1. Bi2Zn3O6 (I-43m), gap: G0W0: the Bethe-Salpeter equation (on r2SCAN's bands, from G0W0's gap), with any spin-orbit correction spin-orbit-corrected transition energy of the lowest dipole-allowed exciton 4.04 eV